Calculated properties

| formula | method | remark | work of separation [J/m2] |
|---|---|---|---|
| R-3m Pt3Te4(0001) on Pnma SrZnO2(001) | r²SCAN+rVV10 | this method failed a lab check: work of separation | 0.62 |